DFT results

According to r2SCAN, tetragonal La$_{2}$Au$_{3}$Ga$_{4}$Sn [P-4m2] has a cell volume of 214.3 Å³ and a number of atoms in the cell of 10.
According to r2SCAN+rVV10, tetragonal YbSn [P4/mmm] has a unit-cell volume of 51.74 Å³ and a number of formula units Z of 1.
According to r2SCAN, cubic Sr$_{2}$PbSnO$_{6}$ [Fm-3m] has a unit cell volume (40 atoms) of 571.7 Å³.
At the PBE level, B2 MnZn shows a unit-cell volume (Z = 1) of 27.70 Å³ and a volume per atom of 13.85 Å³.
According to PBE, tetragonal NaTaS$_{2}$O [P4/mmm] has a conventional cell volume of 92.98 Å³, a number of atoms in the cell of 5 and a volume per atom of 18.60 Å³.
According to r2SCAN+rVV10, cubic aluminum nitride (AlN) [Fm-3m] has a unit-cell volume of 65.60 Å³ and a number of formula units Z of 4.
At the r2SCAN level, TaRuC [P-62m] shows a unit-cell volume (9 atoms) of 105.4 Å³ and a volume per atom of 11.71 Å³.
According to PBEsol+D3(BJ), BaSrCa2O4 [Cmmm] has a volume of the conventional unit cell of 255.7 Å³, a number of formula units Z of 2 and a volume per atom of 15.98 Å³.
At the r2SCAN+rVV10 level, KNbSe2 [P21/m] shows a unit cell volume of 183.8 Å³ and a number of formula units Z of 2.
At the PBEsol level, orthorhombic Ta$_{2}$WB$_{4}$ [Imm2] shows a conventional cell volume (14 atoms) of 139.3 Å³.
According to HSE06, rhombohedral RaNb$_{2}$O$_{3}$(PO$_{4}$)$_{2}$ [R-3c] has a unit-cell volume (hexagonal axes) of 1392 Å³, a number of formula units Z of 6 and a volume per atom of 14.50 Å³.
According to PBEsol, tetragonal LaFeSi [P4/nmm] has a unit cell volume of 115.0 Å³ and a number of atoms in the cell of 6.
At the r2SCAN level, tetragonal KAu$_{2}$SbSe$_{4}$ [I-42m] (remark: doubtful: it relaxed to a cell whose proportions differ from the given one's by over 8%) shows a unit cell volume of 456.0 Å³, a number of formula units Z of 2 and a volume per atom of 28.50 Å³.
At the PBEsol level, orthorhombic MnCoNi$_{4}$ [Pmm2] shows a unit-cell volume of 63.32 Å³, a number of atoms in the cell of 6 and a volume per atom of 10.55 Å³.
According to r2SCAN+D3(BJ), hexagonal Zr$_{6}$AlGaP [P-6] has a conventional cell volume of 179.3 Å³, a number of formula units Z of 1 and a volume per atom of 19.93 Å³.
According to r2SCAN, cubic CsPbF3 [Pm-3m] has a unit cell volume (Z = 1) of 113.0 Å³.
At the PBEsol level, orthorhombic AuCdZn$_{2}$ [Cmcm] shows a unit cell volume of 259.0 Å³ and a number of formula units Z of 4.
According to MS2, tetragonal BaMgAlSn$_{2}$ [I-4m2] has a conventional cell volume (10 atoms) of 279.1 Å³.
According to r2SCAN, hexagonal FeNiP [P-62m] has a volume of the unit cell (9 atoms) of 98.64 Å³.
At the r2SCAN+U level, orthorhombic GdTiMoO$_{6}$ [P2$_{1}$2$_{1}$2$_{1}$] shows a cell volume V of 425.9 Å³ and a number of atoms in the cell of 36.
At the r2SCAN level, tetragonal HfZr$_{2}$Ag [P4/mmm] shows a cell volume of 85.44 Å³, a number of atoms in the cell of 4 and a volume per atom of 21.36 Å³.
At the r2SCAN level, trigonal Na$_{2}$CeP$_{2}$ [P-3m1] shows a volume of the unit cell (5 atoms) of 119.1 Å³.
According to PET-MAD-S 1.6 (machine-learned potential), tetragonal W$_{3}$MoGeSi$_{7}$ [P4mm] has a unit cell volume of 162.3 Å³ and a number of atoms in the cell of 12.
At the r2SCAN+rVV10 level, Bi2GeTe4 [R-3m] shows a unit cell volume (hexagonal axes) of 684.8 Å³, a number of formula units Z of 3 and a volume per atom of 32.61 Å³.
According to r2SCAN, orthorhombic BaPd$_{2}$In [Pnma] has a cell volume of 393.4 Å³ and a number of formula units Z of 4.
According to MACE-MPA-0 (machine-learned potential), Tl2Mn3Se4 [Fmmm] (remark: not the ground state; doubtful: it relaxed to a cell whose proportions differ from the given one's by over 8%) has a volume of the conventional unit cell (Z = 4) of 956.1 Å³.
According to r2SCAN+rVV10, antifluorite potassium hexachlororhenate [Fm-3m] has a unit cell volume (Z = 4) of 919.8 Å³.
At the MACE-MPA-0 (machine-learned potential) level, tetragonal Ga$_{2}$AsSb [I-42d] shows a volume of the unit cell (16 atoms) of 425.8 Å³.
According to MACE-MPA-0 (machine-learned potential), TiMo2Nb3C3 [R3] has a cell volume (hexagonal axes) of 357.5 Å³ and a number of formula units Z of 3.
At the TM level, monoclinic Ag$_{2}$HgSnSTe$_{3}$ [Cm] shows a unit cell volume of 475.9 Å³, a number of atoms in the cell of 16 and a volume per atom of 29.75 Å³.
According to PBEsol, tetragonal Pb$_{4}$SnSe$_{5}$ [I4/mmm] has a cell volume V of 570.7 Å³ and a number of formula units Z of 2.
At the PBEsol level, hexagonal CsTaTe3 (cesium tantalum telluride) [P6_3/mmc] shows a unit cell volume of 341.6 Å³ and a number of atoms in the cell of 10.